CuMo5 [Cmmm], on the lattice of TiMo5; EAM (force field); wavenumber of the lowest-lying optical phonon at the Brillouin zone centre (negative if imaginary): 147.7 cm⁻¹
Ba6AgO2 [C2/c]; r²SCAN; mean free path above which phonons carry half of the heat at room temperature (Boltzmann transport, r²SCAN): 10.3 nm; 4-phonon to total scattering rate ratio for heat-carrying modes (phonon BTE, r2SCAN, 300 K): 6.8 %
SrIn3 [P6_3/mmc]; r²SCAN; upper limit of the phonon spectrum: 142 cm⁻¹; mean vibrational frequency: 82 cm⁻¹; Debye temperature from the mean lattice vibrational frequency: 158 K; largest phonon band gap: 0 cm⁻¹; zero-point energy: 15.3 meV atom⁻¹; specific isochoric heat capacity c_v at T = 298 K: 0.228 J/g·K
Mo2S3 [P2_1/m]; LAK (remark: doubtful: it includes the strain energy of another functional's geometry); E_form: -0.80 eV per atom [lab value: formation enthalpy = -387 kJ/mol (298 K)]
Sr6Se2Te3S [Cm]; HSE06; density ρ: 4.541 g/cc; mean nearest-neighbour distance: 3.170 Å; a-axis length: 23.69 Å; b: 4.550 Å; c lattice constant: 7.906 Å; interaxial angle β in the conventional cell: 109.4 deg
CuMoTeO6 [P-42_1m]; r²SCAN+rVV10; abs(m_spin) on Cu (SOC): 0.70 μB; net μ_spin (SOC): 1.00 μB per formula unit
Sr2AgAuBi2 [P-6m2]; r²SCAN+rVV10; minimum silver–bismuth bond distance d_min: 2.80 Å; minimum gold–bismuth bond distance d_min: 2.80 Å; minimum strontium–bismuth bond distance d_min: 3.53 Å
LaRhAsF [P4/nmm]; PET-MAD-S 1.6 (machine-learned potential); cell volume per atom: 17.7 Å³ per atom
Sc5Zn2Bi [I4/mcm]; r²SCAN (remark: metallic, and in good metals electrons carry most of the heat); bulk-to-shear modulus ratio: 1.68; longitudinal sound velocity v_L: 4.91 km s⁻¹; shear-wave speed c_s: 2.83 km s⁻¹; mean sound velocity v_m: 3.14 km s⁻¹; Debye temperature: 335 K; minimum lattice thermal conductivity κ_min: 0.76 W m-1 K-1
Ba2Zr7O16 [R-3], O vacancy, site 18f at 0.01 0.29 0.14; r²SCAN with HSE06 band edges (remark: further charges may be stable); transition level ε(+/2+) measured from the VBM: 3.69 eV; transition level ε(+/2+) measured down from the CBM: 1.73 eV; transition level ε(0/+) measured from the VBM: 3.97 eV; transition level ε(0/+) measured down from the CBM: 1.45 eV
Cu5Al [Amm2]; r²SCAN; bare Drude plasma energy: 6.87 eV; unscreened plasma energy (minimum over polarisation directions): 5.87 eV; lowest-energy plasmon: 13.54 eV; −ε_1/ε_2 at 633 nm: 1.4; solar absorptance at zero transmittance: 23 %; daylight transmission at 10 nm thickness: 31 %
Lu4Hf3O12 [P-1]; r²SCAN, from the elastic constants; longitudinal sound velocity v_l (polycrystalline average): 5.46 km s⁻¹; polycrystalline transverse sound velocity: 2.90 km s⁻¹; Debye temperature θ_D calculated from elastic constants: 412 K